When triclinic C11H14N4O7 (P-1) is calculated with r2SCAN + SOC, the spin splitting ΔE_VB is 0.00 meV, the spin-splitting coefficient α_VB is 0.00 eV Å, the magnitude of the conduction-band spin splitting is 0.00 meV and the conduction-band spin-splitting constant α is 0.00 eV Å.

We ran r2SCAN + SOC on Na5SiP3 (P21/c) and found that its spin splitting ΔE_VB is 0.00 meV, its spin-splitting coefficient α_VB is 0.00 eV Å, its magnitude of the conduction-band spin splitting is 0.00 meV and its conduction-band spin-splitting constant α is 0.00 eV Å.

When Mg2GaVO6 (R3) is calculated with r2SCAN + SOC, the spin splitting ΔE_VB is 20 meV and the magnitude of the conduction-band spin splitting is 0.00 meV.

When rhombohedral K3AgHf3S8 (R-3m) is calculated with r2SCAN + SOC, the spin splitting ΔE_VB is 0.00 meV, the spin-splitting coefficient α_VB is 0.00 eV Å, the conduction-band split-off energy is 0.062 eV, the magnitude of the conduction-band spin splitting is 0.00 meV and the conduction-band spin-splitting constant α is 0.00 eV Å.

When orthorhombic C3H4BrN3O3Pb (Pna21) is calculated with r2SCAN + SOC, the spin splitting ΔE_VB is 0.00 meV and the magnitude of the conduction-band spin splitting is 0.00 meV.

We ran r2SCAN + SOC on orthorhombic Sr2BiInTe5 (Cmc21) and found that its spin splitting ΔE_VB is 120 meV, its magnitude of the conduction-band spin splitting is 7 meV and its conduction-band spin-splitting constant α is 0.38 eV Å.

We ran r2SCAN + SOC on NaMgF3 (Cmcm) and found that its spin splitting ΔE_VB is 0.00 meV, its spin-splitting coefficient α_VB is 0.00 eV Å, its magnitude of the conduction-band spin splitting is 0.00 meV and its conduction-band spin-splitting constant α is 0.00 eV Å.

When monoclinic YAgW2O8 (P2/c) is calculated with r2SCAN + SOC, the spin splitting ΔE_VB is 0.00 meV, the spin-splitting coefficient α_VB is 0.00 eV Å, the magnitude of the conduction-band spin splitting is 0.00 meV and the conduction-band spin-splitting constant α is 0.00 eV Å.